Calculated properties

| formula | symmetry | method | result |
|---|---|---|---|
| Sr2MnMoO6 | P21/c | r2SCAN+U | formation energy from the elements -2.65 eV atom⁻¹ |
| Th₆C₃N₂H | C2/m | r2SCAN | thorium 6d occupation number per atom 2.3; barycentre of the filled part of the Th 6d band referenced to the Fermi energy -2.53 eV; thorium 5f occupation number per atom 0.5; barycentre of the filled part of the Th 5f band referenced to the Fermi energy -2.13 eV; carbon 2p occupation number per atom 3.1; barycentre of the filled part of the C 2p band referenced to the Fermi energy -2.11 eV |